r²SCAN gives HoCuIn (P6̄2m, No. 189) a Ho RMS displacement per axis at 0 K of 0.035 angstrom, a Cu RMS displacement per axis at 0 K of 0.047 angstrom and an In RMS displacement per axis at 0 K of 0.038 angstrom.